With r2SCAN, we obtain for cubic V-Co-Ru-Sn compound VCoRuSn (F-43m) a nearest-neighbour Co–Sn distance of 2.65 Å, a nearest-neighbour V–Co distance of 2.65 Å and a nearest-neighbour V–Ru distance of 2.65 Å.
Calculations on low-temperature 2H-BaMnO<sub>3</sub> with r2SCAN+U and HSE06 yield an ε<sub>s</sub> of 23.4.
With r2SCAN, we obtain for orthorhombic Sr-Ni-Ir compound Sr<sub>2</sub>Ni<sub>2</sub>Ir (Immm) a bulk modulus K of 62 GPa.
Calculations on rhombohedral Sc-Rh-Cu-In compound Sc<sub>4</sub>RhCu<sub>2</sub>In (R-3m) with r2SCAN yield a V<sub>zz</sub> at the In nucleus of -4.32 ×10²¹ V/m², an EFG asymmetry (In) of 0.00, a size of the In NMR quadrupolar coupling C<sub>Q</sub> of 80.6 MHz and a highest pure quadrupole resonance frequency of indium of 13.4 MHz.
Calculations on Ca2RhIrSb2 (Ibam) with r2SCAN yield a mean Bader basin volume V<sub>Bader</sub> of Ca of 14.5 Å3, a mean Bader basin volume V<sub>Bader</sub> of Rh of 19.7 Å3, a mean Bader basin volume V<sub>Bader</sub> of Ir of 22.4 Å3 and a mean Bader basin volume V<sub>Bader</sub> of Sb of 32.5 Å3.
With r2SCAN shifted to the HSE06 gap, we obtain for monoclinic rubidium potassium lead fluoride RbK2Pb2F7 (C2/m) an absorption threshold for vertical transitions at α = 1 μm⁻¹ of 5.72 eV, a calculated absorption threshold measured from the band-gap energy of 0.72 eV, an absorption threshold for vertical transitions at α = 10 μm⁻¹ of 5.77 eV, an absorption coefficient at 589 nm from direct transitions of 0.00 per μm and a limiting efficiency of a 0.5-micrometre-thick solar cell based on the direct absorption spectrum of 0.0 %.
Calculations on tetragonal La-Rh-Zn compound La<sub>5</sub>RhZn<sub>4</sub> (P4/mmm) with r2SCAN yield a real part of the dielectric constant at a wavelength of 633 nm of -1.1 and an ε<sub>2</sub> at 633 nm of 19.
With r2SCAN, we obtain for monoclinic thallium yttrium copper sulfide Tl<sub>2</sub>Y<sub>4</sub>Cu<sub>4</sub>S<sub>9</sub> (C2/m) an energy above the convex hull of 1 meV per atom, a crystal binding energy relative to isolated atoms of 4.76 eV per atom, a density of 5.34 g/cc and an E<sub>form</sub> (SOC) of -1.439 eV per atom.
With HSE06, we obtain for rhombohedral Na<sub>2</sub>Hf(OH)<sub>6</sub> (R-3) a calculated smallest direct band-gap energy E<sub>g</sub>,dir of 6.56 eV, a calculated electronic band gap E<sub>g</sub> with SOC included of 6.53 eV and a calculated minimum direct band gap with spin-orbit coupling of 6.53 eV.
With r2SCAN+rVV10, we obtain for tetragonal BiHf<sub>7</sub>Si<sub>7</sub>BO<sub>32</sub> (P-42m) a density of 7.10 g/cc, a decomposition energy (negative if stable) of 35 meV per atom and a crystal binding energy relative to isolated atoms of 7.01 eV per atom.
Calculations on OsBr4 (Pbca) with HSE06 yield a calculated smallest direct band-gap energy E<sub>g</sub>,dir of 0.97 eV.
With r2SCAN, we obtain for UNiGa (P-62m) a density of 11.7 g/cc. Measurements on it find a density of 11.6 g/cm³ (300 K).